Simulation summary

compound, symmetry, functional, highest polar longitudinal optical phonon frequency [cm-1]
manganese tin oxide Mn4SnO8, C2/m, r2SCAN+U and HSE06, 745